First-principles data

Ba8Rh3S (R-3m) by r²SCAN+rVV10 → magnetic moment on the sulfur atom 0.04 μ_B
Mn2Zr3O8 (P4332) by r²SCAN+U → shear modulus G 37 GPa, Young's modulus E 98 GPa
trigonal GaIn7Te3Se5 (No. 156), S(Se) center (site 2 of 5), 1 in every 15 substituted by r²SCAN+D3(BJ) → lattice constant a 4.097 angstrom, lattice constant c 34.32 angstrom, avg. dopant–NN distance (3 neighbors) 2.560 angstrom, relative change in mean atomic volume -0.447 %
rhombohedral Th3CmO8 (No. 166) by r²SCAN → mean net atomic charge of Th from Bader analysis 2.77 e, average Bader charge of Cm 2.34 e, mean net atomic charge of O from Bader analysis -1.33 e
(0001) 2H-germanium surface by r²SCAN → work function φ 4.81 eV [expt.: Ge (diamond, Fd-3m): work function 4.8 eV]
CsThS3 (C2/m) by r²SCAN+rVV10 → electron DOS mass mde 1.4 m₀, NC (300 K) 4.1e+19 per cm³, splitting between the lowest and second-lowest conduction bands 0.51 eV, effective mass of a hole (m*h) 4.3 m₀, mdh* 5.0 m₀, NV (300 K) 2.8e+20 per cm³
orthorhombic Au2Na4PAs (No. 38) by HISS → lowest optical phonon frequency at Γ (imaginary shown as negative) 51.02 cm-1
monoclinic HgRbSbSe3 (No. 14) by r²SCAN+rVV10 → E(VB) − E(VB−1) 0.00 eV
rhombohedral Hf4N3 (No. 166) by r²SCAN with the coupling to phonons → Sommerfeld constant γ from r2SCAN 7.35 mJ/(mol K²)
rhombohedral C12H12CrO6 (No. 161) by HSE06 → calculated band gap 4.58 eV
perovskite CaZrS3 (Pnma) by phonons at Γ and the response to a field (r²SCAN+rVV10) → zero-frequency dielectric constant ε(0) given to AMSET 42.2, effective polar-mode energy Epo 38 meV
triclinic LiRbN2H4S2O6 (No. 2) by r²SCAN → incompressibility 23 GPa
β-silver iodate by r²SCAN+rVV10 → electron band mass 1.10 m₀
HgScCl3 (R-3) by HSE06 → calculated band gap 1.47 eV
orthorhombic PdRbCsCl4 (No. 47) by LC-ωPBE → lowest optical phonon frequency at Γ (imaginary shown as negative) 53.26 cm-1
orthorhombic ordered Sn0.875Ge0.125O2 (No. 71), electrons in the conduction band by r²SCAN + spin-orbit coupling → S at carrier concentration 1e+18 cm⁻³ and T = 300 K -301 μV K⁻¹, S at carrier concentration 1e+19 cm⁻³ and T = 300 K -126 μV K⁻¹, S at carrier concentration 1e+20 cm⁻³ and T = 300 K -33 μV K⁻¹